B2 titanium aluminide [Pm-3m]; PET-OMAD-S (machine-learned potential); conventional cell volume (Z = 1) 31.29 Å³
Mn3Sn [P63/mmc]; PET-OMat-S (machine-learned potential); volume of the conventional unit cell (8 atoms) 104.8 Å³
Al7PAs5Sb [R3m]; PBEsol; unit-cell volume (hexagonal axes, 42 atoms) 983.1 Å³
AgMg2InTe4 [I-4]; r²SCAN+rVV10; conventional cell volume (16 atoms) 534.4 Å³